LiAgMoO4 (I-4)
functional: BEEF-vdW
formation enthalpy: -1.8 eV/atom

NaMn3(CO3)4 (R32)
functional: r2SCAN+U
formation enthalpy: -1.8 eV/atom

NaLi2SeCl (I4mm)
functional: PET-OMAD-S (machine-learned potential)
formation enthalpy: -1.4 eV/atom

Ca2ZnTiO5 (Pnma)
functional: r2SCAN+rVV10
formation enthalpy: -3.0 eV/atom

LaNi4Co (Cmmm)
functional: PBEsol
formation enthalpy: -0.2 eV/atom
experiment: LaNi4Co (CaCu5 type, P6/mmm): formation enthalpy = -147.3 kJ/mol (298 K)

CaPt7Sb2P2 (I4/mmm)
functional: r2SCAN
formation enthalpy: -0.6 eV/atom

Ti2RuS4 (C2/m)
functional: r2SCAN
formation enthalpy: -1.3 eV/atom

Ti6RhGa (Pmna)
functional: r2SCAN
formation enthalpy: -0.4 eV/atom

NaCuMnSe2 (P3m1)
functional: r2SCAN
formation enthalpy: -0.9 eV/atom

Ba4B11O20F (Cmc2_1)
functional: r2SCANh
formation enthalpy: -2.9 eV/atom

Ba2Sr2Hg3Ga (Pmm2), superlattice with 1/1 periodicity
functional: LDA
remark: doubtful: it includes the strain energy of another functional's geometry
formation enthalpy: -0.5 eV/atom

Ag5Ga3 (Pmm2)
functional: r2SCAN
formation enthalpy: 0.0 eV/atom

BaRu2Xe5F22 (Fmmm)
functional: r2SCAN
formation enthalpy: -1.6 eV/atom

Mg2HfPt3 (P4/mmm)
functional: r2SCAN
formation enthalpy: -1.0 eV/atom

EuEr2S4 (Pnma)
functional: r2SCAN
formation enthalpy: -2.5 eV/atom

TaRu2Al (I-4m2)
functional: r2SCAN-L
formation enthalpy: -0.4 eV/atom

Ba2Rh2Zn (R-3m)
functional: PBEsol
formation enthalpy: -0.3 eV/atom

TaW2Mo5 (I4/mmm)
functional: r2SCAN
formation enthalpy: -0.1 eV/atom

Al4P3Sb (I-42m)
functional: PBEsol
formation enthalpy: -0.4 eV/atom

Mg2Co3O8 (P-1)
functional: r2SCAN+U
formation enthalpy: -1.6 eV/atom

TiTaAlC (P6_3mc)
functional: HSE06
remark: doubtful: it includes the strain energy of another functional's geometry
formation enthalpy: -0.8 eV/atom

MoFe4Ru (F-43m)
functional: r2SCAN
formation enthalpy: 0.1 eV/atom

Yb6LuScO2 (Fm-3m)
functional: r2SCAN
remark: doubtful
formation enthalpy: -1.1 eV/atom

In3NPSb (P3m1)
functional: HSE06
remark: doubtful: it includes the strain energy of another functional's geometry
formation enthalpy: 0.1 eV/atom

FeIn (P6/mmm)
functional: LAK
remark: doubtful: it includes the strain energy of another functional's geometry
formation enthalpy: 0.2 eV/atom

Bi2CdS4 (C2/m)
functional: r2SCAN+D4
formation enthalpy: -0.6 eV/atom

CoP4O12 (P2_1)
functional: r2SCAN+U
formation enthalpy: -2.0 eV/atom

RuOsSi3 (Pbcn)
functional: r2SCAN
formation enthalpy: -0.5 eV/atom

RbScTe2 (P-3m1)
functional: LDA
remark: doubtful: it includes the strain energy of another functional's geometry
formation enthalpy: -1.2 eV/atom

ZrRu2N (P4/nmm)
functional: PET-OMat-S (machine-learned potential)
formation enthalpy: -0.7 eV/atom

NaZnPbSb (F-43m)
functional: MACE-MPA-0 (machine-learned potential)
formation enthalpy: 0.0 eV/atom

Tl2CaPaS4 (P2/m)
functional: r2SCAN+rVV10
formation enthalpy: -1.5 eV/atom